{"formula": "SrBi7Ti6O24", "sg": "P1", "xc": "r²SCAN", "magnetisation [T]": 0.024}
{"formula": "EuHfO3", "sg": "Imma", "xc": "r²SCAN", "magnetisation [T]": 1.20}
{"formula": "CsNiPu2S4", "sg": "Cmcm", "xc": "r²SCAN", "magnetisation [T]": 0.52, "spin polarisation at Fermi level [%]": 100}
{"formula": "CrFe5", "sg": "Cmmm", "xc": "r²SCAN", "magnetisation [T]": 1.71, "spin polarisation at Fermi level [%]": -5}
{"formula": "CeOCl", "sg": "P4/nmm", "xc": "r²SCAN+U", "magnetisation [T]": 0.20}
{"formula": "SrCoN", "sg": "Pnma", "xc": "r²SCAN", "magnetisation [T]": 0.38, "spin polarisation at Fermi level [%]": -55}
{"formula": "UScPo3", "sg": "Cmcm", "xc": "r²SCAN+rVV10", "magnetisation [T]": 0.21, "spin polarisation at Fermi level [%]": 73}
{"formula": "Sc8RhAu2", "sg": "C2/m", "xc": "r²SCAN", "magnetisation [T]": 0.047, "spin polarisation at Fermi level [%]": 64}
{"formula": "ScNiRuSn", "sg": "F-43m", "xc": "r²SCAN", "magnetisation [T]": 0.18, "spin polarisation at Fermi level [%]": 62}
{"formula": "C24H28EuLiN8S4", "sg": "C2", "xc": "r²SCAN+rVV10", "magnetisation [T]": 0.098}
{"formula": "LaNi9Zn2", "sg": "P4/mbm", "xc": "r²SCAN", "magnetisation [T]": 0.34, "spin polarisation at Fermi level [%]": -59}
{"formula": "Fr2KYbCl6", "sg": "Fm-3m", "xc": "r²SCAN+rVV10", "magnetisation [T]": 0.035}
{"formula": "Pu7PBr12", "sg": "R-3", "xc": "r²SCAN+U", "magnetisation [T]": 0.69, "spin polarisation at Fermi level [%]": 100}
{"formula": "CsRhNp2S4", "sg": "Cmcm", "xc": "r²SCAN", "magnetisation [T]": 0.41, "spin polarisation at Fermi level [%]": 34}
{"formula": "C4H6CuO6", "sg": "P21/c", "xc": "r²SCAN+rVV10", "magnetisation [T]": 0.077}
{"formula": "Rb3Ce(AsO4)2", "sg": "P-3m1", "xc": "r²SCAN+U", "magnetisation [T]": 0.046}
{"formula": "ScZr5Zn4", "sg": "P4/mmm", "xc": "r²SCAN", "magnetisation [T]": 0.049, "spin polarisation at Fermi level [%]": 8}
{"formula": "ScZr2NiCu2In3", "sg": "Amm2", "xc": "r²SCAN", "magnetisation [T]": 0.029, "spin polarisation at Fermi level [%]": -22}
{"formula": "Ba2Ti2Fe2As4O", "sg": "I4/mmm", "xc": "r²SCAN", "magnetisation [T]": 0.064, "spin polarisation at Fermi level [%]": 27}
{"formula": "KCuNpCl6", "sg": "P-31c", "xc": "r²SCAN+U+rVV10", "magnetisation [T]": 0.14}
{"formula": "Li4Zn2F9", "sg": "P-3c1", "xc": "r²SCAN", "magnetisation [T]": 0.079, "spin polarisation at Fermi level [%]": -100}
{"formula": "Mn7Sn(PO4)12", "sg": "P1", "xc": "r²SCAN+U", "magnetisation [T]": 0.16, "spin polarisation at Fermi level [%]": 100}
{"formula": "HfMn", "sg": "Pm-3m", "xc": "r²SCAN", "magnetisation [T]": 0.78, "spin polarisation at Fermi level [%]": -59}
{"formula": "KPbMnBr6", "sg": "P-31c", "xc": "r²SCAN+U+rVV10", "magnetisation [T]": 0.15}
{"formula": "MnPd14Bi", "sg": "P4/mmm", "xc": "r²SCAN", "magnetisation [T]": 0.29, "spin polarisation at Fermi level [%]": -22}
{"formula": "Cs2KCr2Cl7", "sg": "I4/mmm", "xc": "r²SCAN+U+rVV10", "magnetisation [T]": 0.28, "spin polarisation at Fermi level [%]": 100}
{"formula": "A15-type V3Ge", "xc": "r²SCAN", "magnetisation [T]": 0.11, "spin polarisation at Fermi level [%]": -33}
{"formula": "MnNi12Ga3", "sg": "P4/mmm", "xc": "r²SCAN", "magnetisation [T]": 0.55, "spin polarisation at Fermi level [%]": -33}
{"formula": "Ba2PbOsO6", "sg": "P-1", "xc": "r²SCAN", "magnetisation [T]": 0.15, "spin polarisation at Fermi level [%]": 100}
{"formula": "tetragonal EuVO4", "sg": "I41/amd", "xc": "r²SCAN", "magnetisation [T]": 0.84}
{"formula": "Ba6Mg23", "sg": "Fm-3m", "xc": "r²SCAN", "magnetisation [T]": 0.012, "spin polarisation at Fermi level [%]": 1}
{"formula": "K2CoF6", "sg": "Fm-3m", "xc": "r²SCAN+U", "magnetisation [T]": 0.089}